Simulation summary

| Crystal | Symmetry | Method | Result |
|---|---|---|---|
| CaF4Tl2 | I4/mmm, #139 | DFT-LDA | unit cell volume 254.3 Å³; number of atoms in the cell 14 |
| Pt | Fm-3m | DFT (PBE) | cell volume V 62.58 Å³; number of atoms in the cell 4 |
| Na2PRb | Fm-3m, #225 | DFT (PBEsol) | conventional cell volume (Z = 4) 391.8 Å³ |
| AlGa4TaTi4 | C2/m, #12 | SevenNet-l3i5 (machine-learned potential) | unit cell volume (Z = 2) 319.7 Å³; volume per atom 15.98 Å³ |